{"compound": "fluorite europium(II) fluoride", "method": "r2SCAN+D4", "cell volume V (12 atoms) [Å³]": 194.6}
{"compound": "MoNb₂O₈", "space_group": "C2/m", "method": "DFT-PBEsol", "cell volume V (Z = 2) [Å³]": 302.0}
{"compound": "orthorhombic calcium zirconate", "space_group": "Pnma", "method": "MS2", "volume of the unit cell (20 atoms) [Å³]": 257.6}
{"compound": "In₅Bi₃O₁₂", "space_group": "Ia-3d", "method": "DFT-HSE06", "volume of the conventional unit cell [Å³]": 2312, "number of atoms in the cell": 160, "volume per atom [Å³]": 14.45}